MACE-MPA-0 (machine-learned potential) predicts that In2BiSbS6 [Pmn2_1, #31] has a lowest optical-branch frequency at the BZ center (negative for an imaginary mode) of 13.70 cm⁻¹. r²SCAN gives Ta2Ti3Mn [R-3m, #166] a lowest optical-branch frequency at the BZ center (negative for an imaginary mode) of 119.5 cm⁻¹. r²SCAN predicts that BaMg5P4 [P-3m1, #164] (+0.75% uniaxial strain along [1-100]) has a lowest optical-branch frequency at the BZ center (negative for an imaginary mode) of 73.50 cm⁻¹, a mean electronic dielectric constant ε_∞ of 7.684 and a long-wavelength index of refraction (isotropic average) of 2.772. PBEsol gives BeCdO2 [Pmc2_1, #26] a lowest optical-branch frequency at the BZ center (negative for an imaginary mode) of 72.35 cm⁻¹. SevenNet-l3i5 (machine-learned potential) predicts that Au7Cu2 [P-31m, #162] has a lowest optical-branch frequency at the BZ center (negative for an imaginary mode) of 38.20 cm⁻¹. HSE06 predicts that LaAlSeS [Pm, #6] has a lowest optical-branch frequency at the BZ center (negative for an imaginary mode) of 121.3 cm⁻¹. PET-MAD-S 1.6 (machine-learned potential) predicts that Ta3ZrC4 [P-6m2, #187] has a lowest optical-branch frequency at the BZ center (negative for an imaginary mode) of 87.18 cm⁻¹. HISS predicts that Cd2AsCl [I-42d, #122] has a lowest optical-branch frequency at the BZ center (negative for an imaginary mode) of 30.65 cm⁻¹. rVV10 gives SrPbCu2O2Se2 [P3m1, #156] a lowest optical-branch frequency at the BZ center (negative for an imaginary mode) of 35.58 cm⁻¹. PBEsol predicts that Ag3SnF7 [Cm, #8] has a lowest optical-branch frequency at the BZ center (negative for an imaginary mode) of 24.88 cm⁻¹. PBEsol predicts that rutile lead(IV) oxide (+1.5% uniaxial strain along [100], other dimensions held) has a lowest optical-branch frequency at the BZ center (negative for an imaginary mode) of 34.64 cm⁻¹. HSE06 gives hcp Fe [P63/mmc] (+1.5% biaxial strain in the (11-20) plane) a lowest optical-branch frequency at the BZ center (negative for an imaginary mode) of 253.3 cm⁻¹. PET-OMat-S+D3(BJ) (machine-learned potential) gives WMo2S4Te2 [Cm, #8] a lowest optical-branch frequency at the BZ center (negative for an imaginary mode) of 101.0 cm⁻¹. PBEsol gives In2SSe2 [Cc] a lowest optical-branch frequency at the BZ center (negative for an imaginary mode) of 34.83 cm⁻¹. WC gives NiSn [P6_3/mmc, #194] (+1.5% uniaxial strain along [0001]) a lowest optical-branch frequency at the BZ center (negative for an imaginary mode) of 142.8 cm⁻¹. rVV10 gives HgCN2 (mercuric cyanamide) [P2_1/c, #14] (+1.5% biaxial strain in the (010) plane) a lowest optical-branch frequency at the BZ center (negative for an imaginary mode) of 31.38 cm⁻¹. PBEsol predicts that Mg2NiCu [Fm-3m, #225] has a lowest optical-branch frequency at the BZ center (negative for an imaginary mode) of 114.2 cm⁻¹. PBEsol gives ScZr4TaSi4 [P4/m] a lowest optical-branch frequency at the BZ center (negative for an imaginary mode) of 116.2 cm⁻¹, a phonon contribution to the basal-plane electrical resistivity at 300 K of 48.82 μΩ-cm, a phonon-limited resistivity along the c axis at 300 K of 57.61 μΩ-cm, a λ_e-ph of 0.387 and an electron mean free path at 300 K of 3.620 nm. GFN1-xTB (tight binding) gives PbSi6C7 [I-4m2, #119] a lowest optical-branch frequency at the BZ center (negative for an imaginary mode) of 89.40 cm⁻¹. PBEsol gives Mn2RhIn [F-43m] (remark: not the ground state) a lowest optical-branch frequency at the BZ center (negative for an imaginary mode) of 147.6 cm⁻¹. rVV10 gives CIN [R3m, #160] a lowest optical-branch frequency at the BZ center (negative for an imaginary mode) of 146.1 cm⁻¹. MACE-MPA-0 (machine-learned potential) gives MgPdCuGe [F-43m, #216] a lowest optical-branch frequency at the BZ center (negative for an imaginary mode) of 80.84 cm⁻¹. PET-OMat-S (machine-learned potential) gives Hf2IrCu [Fm-3m, #225] a lowest optical-branch frequency at the BZ center (negative for an imaginary mode) of 51.13 cm⁻¹. PBEsol gives pyrite-type SiN2 (+2% uniaxial strain along [111], other dimensions held) a lowest optical-branch frequency at the BZ center (negative for an imaginary mode) of 396.0 cm⁻¹, a mean electronic dielectric constant ε_∞ of 5.652, a long-wavelength index of refraction (isotropic average) of 2.377 and a birefringence (n_e − n_o) of 0.028.